Calculated properties

cubic Ba26LaO27 (100) (space group Fm-3m), slab: large
functional: r²SCAN
adsorption energy of H by r2SCAN: -0.29 eV
adsorption energy of CH3 by r2SCAN: 0.41 eV
adsorption energy of H less that of CH3 by r2SCAN: -0.70 eV

NiIrO4 (space group Cmmm), (010) surface
functional: r²SCAN
adsorption energy of H by r2SCAN: -1.76 eV
adsorption energy of CH3 by r2SCAN: -0.64 eV
adsorption energy of H less that of CH3 by r2SCAN: -1.11 eV

orthorhombic platinum monogermanide (011)
functional: r²SCAN
adsorption energy of H by r2SCAN: -0.245 eV
adsorption energy of CO by r2SCAN: -0.68 eV
adsorption energy of H less that of CO by r2SCAN: 0.44 eV

NiPt6Zn2 (space group C2/m), (310) surface, slab: large
functional: r²SCAN
adsorption energy of H by r2SCAN: -0.61 eV
adsorption energy of O by r2SCAN: 0.78 eV
adsorption energy of H less that of O by r2SCAN: -1.38 eV